Computed values

When BaLaFe2O6 [P4/mmm] is calculated with PBEsol, the electronic DOS in a window of about ±0.2 eV centered on the Fermi energy is 0.352 states/eV per atom, the spin polarization near EF is -45.15 % and the largest local magnetic moment (spin contribution) is 2.827 μB.